According to r2SCAN+rVV10, amorphous (HfO2)0.565(WO3)0.305(La2O3)0.13 (remark: a learned potential made the glass) has a harmonic lattice specific heat CV at 500 K of 0.341 J g⁻¹ K⁻¹ and a harmonic lattice specific heat CV at 600 K of 0.353 J g⁻¹ K⁻¹.

According to r2SCAN+rVV10, amorphous Hf0.9Al0.1O0.78N0.78 (remark: a learned potential made the glass) has a harmonic lattice specific heat CV at 500 K of 0.303 J g⁻¹ K⁻¹ and a harmonic lattice specific heat CV at 600 K of 0.314 J g⁻¹ K⁻¹.

At the r²SCAN level, Ni63Cu9Si28 glass (remark: a learned potential made the glass; some cells are partly ordered) shows a harmonic lattice specific heat CV at 500 K of 0.473 J g⁻¹ K⁻¹ and a harmonic lattice specific heat CV at 600 K of 0.479 J g⁻¹ K⁻¹.

According to r2SCAN+rVV10, amorphous In18Ge31Te10S41 (remark: a learned potential made the glass) has a harmonic lattice specific heat CV at 100 K of 0.231 J g⁻¹ K⁻¹, a harmonic lattice specific heat CV at 150 K of 0.285 J g⁻¹ K⁻¹, a harmonic lattice specific heat CV at 200 K of 0.312 J g⁻¹ K⁻¹, a harmonic lattice specific heat CV at 250 K of 0.328 J g⁻¹ K⁻¹, a harmonic lattice specific heat CV at 300 K of 0.337 J g⁻¹ K⁻¹ and a harmonic lattice specific heat CV at 400 K of 0.347 J g⁻¹ K⁻¹.